Computed values

According to DFT-PBEsol, InZnSc (F4̄3m, #216) has a near-Fermi-level density of states (DOS, window half-width ≈ 0.2 eV) of 0.242 states/eV per atom, an average band velocity magnitude at E_F of 3.873 10⁵ m/s, a Hill shear modulus of 45.51 GPa, a polycrystalline Young's modulus (Hill) of 113.6 GPa, an elastic tensor component C11 of 132.9 GPa and an elastic tensor component C12 of 46.07 GPa.
According to DFT (r2SCAN), Rh2Pt3 (R-3m) has a near-Fermi-level density of states (DOS, window half-width ≈ 0.2 eV) of 1.599 states/eV per atom.
According to WC, the Sn₂Zn₂La₃ (100) surface (Immm, #71) (8.9 Å film) has a near-Fermi-level density of states (DOS, window half-width ≈ 0.2 eV) of 1.184 states/eV per atom.
At the DFT (LDA) level, AlNb₃C (Pm3̄m, #221) shows a near-Fermi-level density of states (DOS, window half-width ≈ 0.2 eV) of 1.270 states/eV per atom.
At the optPBE-vdW level, Pd₆YSb (P4/mmm, #123) shows a near-Fermi-level density of states (DOS, window half-width ≈ 0.2 eV) of 0.448 states/eV per atom.
According to DFT (r2SCAN), Hf4O2AsTe (P-6m2) has a near-Fermi-level density of states (DOS, window half-width ≈ 0.2 eV) of 0.565 states/eV per atom.
According to MS0, V₃MgN (Pm3̄m, #221) (on the lattice of MgTi3N) has a near-Fermi-level density of states (DOS, window half-width ≈ 0.2 eV) of 0.677 states/eV per atom, a DOS spin polarization near E_F of 26.59 % and a largest local magnetic moment (spin contribution) of 1.373 μB.
According to DFT (LDA), Nb2GeC MAX phase (P63/mmc) has a near-Fermi-level density of states (DOS, window half-width ≈ 0.2 eV) of 0.377 states/eV per atom.
At the DFT (r2SCAN) level, ReTa₄ (I4/m, #87) shows a near-Fermi-level density of states (DOS, window half-width ≈ 0.2 eV) of 0.768 states/eV per atom.
According to r2SCAN+rVV10, Cu₄Sc₃ (I4/mmm, #139) (-0.8% biaxial strain in the (001) plane) has a near-Fermi-level density of states (DOS, window half-width ≈ 0.2 eV) of 0.529 states/eV per atom, a DOS spin polarization near E_F of 31.70 % and a largest local magnetic moment (spin contribution) of 0.342 μB.
According to hybrid DFT (HSE06), RbGeO (I4/mmm, #139) has a near-Fermi-level density of states (DOS, window half-width ≈ 0.2 eV) of 0.147 states/eV per atom.
According to DFT (r2SCAN), NiCoIr₂Cr₂ (Pm, #6) has a near-Fermi-level density of states (DOS, window half-width ≈ 0.2 eV) of 0.935 states/eV per atom.